Simulation summary

crystal & space group & method & reflectance at 58.4 nm by TDDFT [%] & reflectance at 30.4 nm by TDDFT [%] & depth of absorption at 58.4 nm by TDDFT [nm] & depth of absorption at 30.4 nm by TDDFT [nm] \\
\hline
diopside (CaMgSi2O6) & C2/c & r2SCAN & 14.1 & 1.59 & 6.7 & 17.2 \\